Computed values

CoB [P-6m2] / PBEsol (remark: without LO-TO splitting) / highest phonon wavenumber at q = 0 (without LO–TO splitting): 583 cm⁻¹
O<sub>2</sub>SSeSr<sub>2</sub>Zn<sub>2</sub> [P3m1, no. 156] / r²SCAN / G: 31.9 GPa / modulus of elasticity: 82.5 GPa / negative ratio of transverse to axial strain: 0.29 / ρ<sub>calc</sub>: 4.68 g/cm3 / bulk modulus B: 65.2 GPa / universal anisotropy index (5G_V/G<sub>R</sub> + K<sub>V</sub>/K<sub>R</sub> − 6): 0.06
ordered MgZr<sub>0.5</sub>Ti<sub>0.5</sub> [P4mm, no. 99] / PBEsol+DMFT / max. long-lived d moment (PM state): 0.199 μB / largest instantaneous d-shell moment m<sub>inst</sub>: 1.708 μB / effective mass enhancement: 1.144
CoRuSi<sub>3</sub>W [Pmm2, no. 25] / PBEsol / cell volume per atom: 14.5 A^3/atom
BIn<sub>2</sub>Pd<sub>2</sub>Pt<sub>4</sub> [I4/mmm, no. 139] / r²SCAN / bulk modulus: 196 GPa
C<sub>2</sub>Nb<sub>4</sub>Rh [Cmcm, no. 63] / r²SCAN / C<sub>abs</sub>/V of a small sphere in water (400–700 nm): 13 μm²/μm³ / C<sub>abs</sub>/V of a small sphere in water (700–1350 nm): 3.9 μm²/μm³
GaMgO<sub>4</sub>Sc [Imma, no. 74] / r²SCAN / formation energy relative to the convex hull: 36 meV per atom / E<sub>coh</sub>: 5.81 eV/atom / ρ<sub>calc</sub>: 4.42 g/cm3
Ca<sub>2</sub>MgPt<sub>3</sub> [R-3m, no. 166] / r²SCAN / E<sub>form</sub>: -0.97 eV/atom
Ba<sub>2</sub>C<sub>20</sub>F<sub>3</sub> [Pmmm, no. 47] / r²SCAN / E<sub>form</sub>: -0.72 eV/atom
amorphous Ti51W22Si15Nb12 oxide / r²SCAN+rVV10 (remark: a learned potential made the glass) / phonon heat capacity C<sub>v</sub>(500 K) in the harmonic approximation: 0.604 kJ/(kg K) / phonon heat capacity C<sub>v</sub>(600 K) in the harmonic approximation: 0.630 kJ/(kg K)
double perovskite CoO<sub>6</sub>RuY<sub>2</sub> (010) surface, terminated by 2 O over Y, from the bulk band edges / HSE06 / E<sub>vac</sub> − E<sub>VBM</sub>: 5.60 eV
Al<sub>9</sub>MgPt<sub>2</sub> [I4<sub>1</sub>/amd, no. 141] / r²SCAN / real part of the dielectric constant at a wavelength of 633 nm: -13 / imaginary dielectric function ε<sub>2</sub>(633 nm): 33